Computed values

CdGe3Br8 (space group R-3m) was studied in r2SCAN + SOC, where its valence-band spin splitting equals 0.00 meV, its valence-band spin-splitting constant equals 0.00 eV Å, its spin-orbit-induced spin splitting in the conduction band equals 0.00 meV and its spin-splitting strength α in the conduction band equals 0.00 eV Å.
C10H12CdN4O4 (space group P-1) was studied in r2SCAN + SOC, where its valence-band spin splitting equals 0.00 meV, its valence-band spin-splitting constant equals 0.00 eV Å, its spin-orbit-induced spin splitting in the conduction band equals 0.00 meV and its spin-splitting strength α in the conduction band equals 0.00 eV Å.
Within r2SCAN + SOC, KTaBr3Cl3 (space group R3m) is found to have a valence-band spin splitting of 0.00 meV and a spin-orbit-induced spin splitting in the conduction band of 0.00 meV.
Within r2SCAN + SOC, TlSrAsS4 (space group P21/m) is found to have a valence-band spin splitting of 0.00 meV, a valence-band spin-splitting constant of 0.00 eV Å, a spin-orbit-induced spin splitting in the conduction band of 0.00 meV and a spin-splitting strength α in the conduction band of 0.00 eV Å.
NH4CN7 (space group P21) was studied in r2SCAN + SOC, where its valence-band spin splitting equals 0.00 meV and its spin-orbit-induced spin splitting in the conduction band equals 2 meV.
Within r2SCAN + SOC, LaCuMg2S4 (space group Cmcm) is found to have a valence-band spin splitting of 0.00 meV, a valence-band spin-splitting constant of 0.00 eV Å, a spin-orbit-induced spin splitting in the conduction band of 0.00 meV and a spin-splitting strength α in the conduction band of 0.00 eV Å.
Within r2SCAN + SOC, KLiZnCl4 (space group P21/m) is found to have a valence-band spin splitting of 0.00 meV, a valence-band spin-splitting constant of 0.00 eV Å, a spin-orbit-induced spin splitting in the conduction band of 0.00 meV and a spin-splitting strength α in the conduction band of 0.00 eV Å.
AuIrS4 (space group P2/m) was studied in r2SCAN + SOC, where its valence-band spin splitting equals 0.00 meV, its valence-band spin-splitting constant equals 0.00 eV Å, its spin-orbit-induced spin splitting in the conduction band equals 0.00 meV and its spin-splitting strength α in the conduction band equals 0.00 eV Å.
Within r2SCAN + SOC, RaLa2H8 (space group Immm) is found to have a valence-band spin splitting of 0.00 meV, a valence-band spin-splitting constant of 0.00 eV Å, a spin-orbit-induced spin splitting in the conduction band of 0.00 meV and a spin-splitting strength α in the conduction band of 0.00 eV Å.
Within r2SCAN + SOC, BaCaPuO6 (space group P-31c) is found to have a valence-band spin splitting of 0.00 meV, a valence-band spin-splitting constant of 0.00 eV Å, a spin-orbit-induced spin splitting in the conduction band of 0.00 meV and a spin-splitting strength α in the conduction band of 0.00 eV Å.
RaTa6O16 (space group Amm2) was studied in r2SCAN + SOC, where its valence-band spin splitting equals 2 meV, its spin-orbit-induced spin splitting in the conduction band equals 1 meV and its spin-splitting strength α in the conduction band equals 0.12 eV Å.
RaSeF (space group C2/m) was studied in r2SCAN + SOC, where its valence-band spin splitting equals 0.00 meV, its valence-band spin-splitting constant equals 0.00 eV Å, its spin-orbit-induced spin splitting in the conduction band equals 0.00 meV and its spin-splitting strength α in the conduction band equals 0.00 eV Å.
La2ZnPtO6 (space group P21/c) was studied in r2SCAN + SOC, where its valence-band spin splitting equals 0.00 meV, its valence-band spin-splitting constant equals 0.00 eV Å, its spin-orbit-induced spin splitting in the conduction band equals 0.00 meV and its spin-splitting strength α in the conduction band equals 0.00 eV Å.
Within r2SCAN + SOC, KNa2Ag2Br5 (space group C2/m) is found to have a valence-band spin splitting of 0.00 meV, a valence-band spin-splitting constant of 0.00 eV Å, a spin-orbit-induced spin splitting in the conduction band of 0.00 meV and a spin-splitting strength α in the conduction band of 0.00 eV Å.
C15H11ClN2O3 (space group P-1) was studied in r2SCAN + SOC, where its valence-band spin splitting equals 0.00 meV, its valence-band spin-splitting constant equals 0.00 eV Å, its spin-orbit-induced spin splitting in the conduction band equals 0.00 meV and its spin-splitting strength α in the conduction band equals 0.00 eV Å.
Ga11O15N (space group P1) was studied in r2SCAN + SOC, where its valence-band spin splitting equals 0.00 meV and its spin-orbit-induced spin splitting in the conduction band equals 0.00 meV.
CsKGeF6 (space group P312) was studied in r2SCAN + SOC, where its valence-band spin splitting equals 0.00 meV and its spin-orbit-induced spin splitting in the conduction band equals 0.00 meV.
Within r2SCAN + SOC, Ba4Ga2Te2S5 (space group P4/mbm) is found to have a valence-band spin splitting of 0.00 meV, a valence-band spin-splitting constant of 0.00 eV Å, a spin-orbit-induced spin splitting in the conduction band of 0.00 meV and a spin-splitting strength α in the conduction band of 0.00 eV Å.
Within r2SCAN + SOC, Li3PaSn2S6 (space group C2/m) is found to have a valence-band spin splitting of 0.00 meV, a valence-band spin-splitting constant of 0.00 eV Å, a spin-orbit-induced spin splitting in the conduction band of 0.00 meV and a spin-splitting strength α in the conduction band of 0.00 eV Å.
C13H8ClNO4 (space group Cc) was studied in r2SCAN + SOC, where its valence-band spin splitting equals 0.00 meV and its spin-orbit-induced spin splitting in the conduction band equals 0.00 meV.
Within r2SCAN + SOC, C15H10ClFO3S (space group P-1) is found to have a valence-band spin splitting of 0.00 meV, a valence-band spin-splitting constant of 0.00 eV Å, a spin-orbit-induced spin splitting in the conduction band of 0.00 meV and a spin-splitting strength α in the conduction band of 0.00 eV Å.
Within r2SCAN + SOC, Pa2SeBr8 (space group C2/m) is found to have a valence-band spin splitting of 0.00 meV, a valence-band spin-splitting constant of 0.00 eV Å, a spin-orbit-induced spin splitting in the conduction band of 0.00 meV and a spin-splitting strength α in the conduction band of 0.00 eV Å.
C16H24Cl2N2O4 (space group P-1) was studied in r2SCAN + SOC, where its valence-band spin splitting equals 0.00 meV, its valence-band spin-splitting constant equals 0.00 eV Å, its spin-orbit-induced spin splitting in the conduction band equals 0.00 meV and its spin-splitting strength α in the conduction band equals 0.00 eV Å.
B2S3 (space group Cc) was studied in r2SCAN + SOC, where its valence-band spin splitting equals 9 meV and its spin-orbit-induced spin splitting in the conduction band equals 2 meV.